{"compound": "Y2Mo2C3", "space_group": "C2/m, No. 12", "method": "DFT-PBEsol", "bulk elastic modulus [GPa]": 168}
{"compound": "MgCl6", "space_group": "P-1, No. 2", "system": "(011) facet", "method": "DFT-r2SCAN", "γ_surf [J/m2]": 0.09}
{"compound": "VFe2Co", "space_group": "P4/mmm, No. 123", "method": "DFT-r2SCAN", "remark": "metallic, and in good metals electrons carry most of the heat", "bulk modulus divided by modulus of rigidity": 1.79, "longitudinal wave velocity [km/s]": 6.04, "transverse sound velocity [km/s]": 3.42, "average speed of sound [km/s]": 3.80, "Debye temperature T_D [K]": 494, "glass limit of κ_lat [W m-1 K-1]": 1.4}
{"compound": "hexagonal LiAl2(OH)6Cl", "method": "r²SCAN+rVV10", "E_hull [meV atom⁻¹]": 0.0, "cohesive energy E_c [eV per atom]": 4.55, "mass per unit volume [g/cc]": 2.08}